Calculated properties

With rev-vdW-DF2, we obtain for CuSiO3·H2O [R-3] a K0 of 91 GPa.

Calculations on C6H7CdI2NO [P-1] with r2SCAN+rVV10 yield a K0 of 11 GPa.